SnBi2Se2Te2 (R3m)
functional: rev-vdW-DF2
unit-cell volume (hexagonal axes): 654.0 Å³
number of formula units Z: 3
volume per atom: 31.14 Å³

Au₅Y₂P₂ (P4/mmm)
functional: DFT (PBEsol)
unit-cell volume: 167.6 Å³
number of formula units Z: 1